Computed values

Compound & Space group & Case & Functional & Formation energy with Fermi level in mid gap [eV] \\
\hline
monoclinic GeSiSe$_{3}$ & C2/m, no. 12 & H interstitial, in the growth limit that most favours this defect & r2SCAN+rVV10 with HSE06 band edges & 1.44 \\